DFT results

compound; space group; theory; remark; Pugh's ratio B/G; longitudinal wave velocity [km/s]; sound velocity vT (shear mode) [km/s]; mean acoustic wave velocity [km/s]; θD [K]; κph,min [W/m·K]
SrLa2In2; P4/mbm; r2SCAN; metallic, and in good metals electrons carry most of the heat; 2.19; 3.40; 1.81; 2.02; 184; 0.36
C20H24N2O10; P-1; r2SCAN+rVV10; -; 2.53; 4.85; 2.47; 2.76; 407; 1.3
triclinic BaSi7P10; P1; r2SCAN; -; 1.44; 6.31; 3.79; 4.19; 455; 1.0
tetragonal ZrGaSbO6; P42nm; r2SCAN; -; 2.07; 7.54; 4.09; 4.56; 602; 1.7
monoclinic C14H12S6; C2/c; r2SCAN+rVV10; -; 2.04; 3.58; 1.95; 2.17; 284; 0.80
Ni4PtIn; F-43m; r2SCAN; metallic, and in good metals electrons carry most of the heat; 2.93; 4.91; 2.38; 2.67; 341; 0.99
Zr3CoNiPdAl3; P-6; r2SCAN; metallic, and in good metals electrons carry most of the heat; 2.22; 5.97; 3.17; 3.54; 415; 1.1
TiTa2Te4; C2/m; r2SCAN; metallic, and in good metals electrons carry most of the heat; 1.64; 3.81; 2.21; 2.45; 252; 0.54
cubic Al4ZrY; F-43m; r2SCAN; metallic, and in good metals electrons carry most of the heat; 1.19; 7.16; 4.51; 4.97; 556; 1.3
Er4NiGa12; Im-3m; r2SCAN; metallic, and in good metals electrons carry most of the heat; 1.49; 4.43; 2.64; 2.92; 333; 0.79
orthorhombic V2ZnO6; Pbcn; r2SCAN; -; 2.62; 7.08; 3.56; 3.99; 551; 1.7
monoclinic TaGaCa2O6; C2/m; r2SCAN; -; 2.01; 7.11; 3.89; 4.34; 571; 1.6